crystal; space group; functional; spectral width of the indefinite-permittivity range [eV]; average interband contribution to Im(ε) in the 800–2500 nm range
BaInSr; Pnma; r²SCAN; 0.00; 24
AgAl2LaPd; P4/nmm; r²SCAN; 0.00; 35
La2CuCdAs2O2; P-4m2; r²SCAN; 0.51; 5.3
GeInNi2; P2_1/m; r²SCAN; 0.00; 27
La2Pd2Sr; P4/mbm; r²SCAN; 0.00; 35
CScTeY; P6_3mc; r²SCAN; 0.00; 5.4
GaPtZr2; P2_1/m; r²SCAN; 0.00; 37
PdSnZr4; P4/mcc; r²SCAN; 0.00; 43